Calculated properties

1. SrNiPdO4 (space group Imma): r2SCAN+U absolute value of eQV_zz/h at the nickel nucleus 29.6 MHz, highest Ni NQR frequency 14.8 MHz
2. CrCo4Ni (space group P4/mmm, no. 123): r2SCAN absolute value of eQV_zz/h at the nickel nucleus 2.06 MHz, highest Ni NQR frequency 1.03 MHz
3. CaCoAgGe (space group P4/nmm, no. 129): r2SCAN absolute value of eQV_zz/h at the cobalt nucleus 16.0 MHz, highest Co NQR frequency 3.42 MHz, V_zz at the Ag nucleus 12.9 ×10²¹ V/m², η of the EFG at Ag 0.00, V_zz at the Ge nucleus 3.42 ×10²¹ V/m², η of the EFG at Ge 0.00
4. Ca3Pd4Ga4 (space group I-43m): r2SCAN absolute value of eQV_zz/h at the palladium nucleus 24.1 MHz, highest Pd NQR frequency 7.24 MHz, V_zz at the Ga nucleus -8.89 ×10²¹ V/m², η of the EFG at Ga 0.00, absolute value of eQV_zz/h at the gallium nucleus 36.8 MHz, highest Ga NQR frequency 18.4 MHz